First-principles data

r²SCAN predicts that Mg2Ag3P5O16 (P2/c, no. 13) has an electric field gradient (EFG) Vzz at magnesium nuclei of 0.79 ×10²¹ V/m², a Mg quadrupolar asymmetry parameter ηQ of 0.30, a magnitude of the Mg quadrupole coupling constant of 3.81 MHz and a Mg NQR frequency ν_NQR (highest line) of 1.12 MHz. r²SCAN gives Ga2Mg3Sr3 (Pnma, no. 62) an electric field gradient (EFG) Vzz at gallium nuclei of 1.44 ×10²¹ V/m², a Ga quadrupolar asymmetry parameter ηQ of 0.87, a magnitude of the Ga quadrupole coupling constant of 5.97 MHz and a Ga NQR frequency ν_NQR (highest line) of 3.34 MHz. r²SCAN predicts that GaAuPd2Sc4 (R-3m, no. 166) has an electric field gradient (EFG) Vzz at palladium nuclei of 0.40 ×10²¹ V/m², a Pd quadrupolar asymmetry parameter ηQ of 0.00, a magnitude of the Pd quadrupole coupling constant of 6.35 MHz, a Pd NQR frequency ν_NQR (highest line) of 1.91 MHz, an electric field gradient (EFG) Vzz at gallium nuclei of -1.51 ×10²¹ V/m² and a Ga quadrupolar asymmetry parameter ηQ of 0.00. r²SCAN gives Zn4CuZr5 (P4/mmm, no. 123) an electric field gradient (EFG) Vzz at copper nuclei of -2.08 ×10²¹ V/m², a Cu quadrupolar asymmetry parameter ηQ of 0.00, a magnitude of the Cu quadrupole coupling constant of 11.1 MHz and a Cu NQR frequency ν_NQR (highest line) of 5.53 MHz. r2SCAN+rVV10 predicts that PtKRbSe2 (Imm2, no. 44) has an electric field gradient (EFG) Vzz at rubidium nuclei of 3.73 ×10²¹ V/m², a Rb quadrupolar asymmetry parameter ηQ of 0.63, a magnitude of the Rb quadrupole coupling constant of 12.1 MHz, a Rb NQR frequency ν_NQR (highest line) of 6.41 MHz, an electric field gradient (EFG) Vzz at potassium nuclei of 1.21 ×10²¹ V/m² and a K quadrupolar asymmetry parameter ηQ of 1. r²SCAN gives MnTiZr (Imma, no. 74) an electric field gradient (EFG) Vzz at zirconium nuclei of 1.44 ×10²¹ V/m², a Zr quadrupolar asymmetry parameter ηQ of 0.06, a magnitude of the Zr quadrupole coupling constant of 6.12 MHz, a Zr NQR frequency ν_NQR (highest line) of 1.83 MHz, an electric field gradient (EFG) Vzz at titanium nuclei of 0.61 ×10²¹ V/m² and a Ti quadrupolar asymmetry parameter ηQ of 0.48. r²SCAN gives Ga2AgPd2Y (P-3m1, no. 164) an electric field gradient (EFG) Vzz at silver nuclei of 3.26 ×10²¹ V/m², an Ag quadrupolar asymmetry parameter ηQ of 0.00, an electric field gradient (EFG) Vzz at gallium nuclei of 7.82 ×10²¹ V/m², a Ga quadrupolar asymmetry parameter ηQ of 0.00, a magnitude of the Ga quadrupole coupling constant of 32.3 MHz and a Ga NQR frequency ν_NQR (highest line) of 16.2 MHz. r²SCAN predicts that Ru2SbTe3 (Pm) has an electric field gradient (EFG) Vzz at antimony nuclei of 26.0 ×10²¹ V/m², a Sb quadrupolar asymmetry parameter ηQ of 0.97, a magnitude of the Sb quadrupole coupling constant of 341 MHz and a Sb NQR frequency ν_NQR (highest line) of 90.8 MHz. r²SCAN gives Sc4Rb2O7 (P-31m, no. 162) an electric field gradient (EFG) Vzz at rubidium nuclei of -8.62 ×10²¹ V/m², a Rb quadrupolar asymmetry parameter ηQ of 0.00, a magnitude of the Rb quadrupole coupling constant of 27.8 MHz and a Rb NQR frequency ν_NQR (highest line) of 13.9 MHz. r²SCAN gives Li4(OH)3I (P21/m) an electric field gradient (EFG) Vzz at iodine nuclei of 6.16 ×10²¹ V/m², an I quadrupolar asymmetry parameter ηQ of 0.06, a magnitude of the I quadrupole coupling constant of 102 MHz and an I NQR frequency ν_NQR (highest line) of 30.7 MHz. r²SCAN gives MnRh4Ga3 (R-3m) an electric field gradient (EFG) Vzz at manganese nuclei of 0.02 ×10²¹ V/m². r²SCAN gives AgZnAl (P3m1) an electric field gradient (EFG) Vzz at silver nuclei of -0.47 ×10²¹ V/m², an Ag quadrupolar asymmetry parameter ηQ of 0.00, an electric field gradient (EFG) Vzz at zinc nuclei of -3.60 ×10²¹ V/m², a Zn quadrupolar asymmetry parameter ηQ of 0.00, a magnitude of the Zn quadrupole coupling constant of 10.6 MHz and a Zn NQR frequency ν_NQR (highest line) of 3.18 MHz.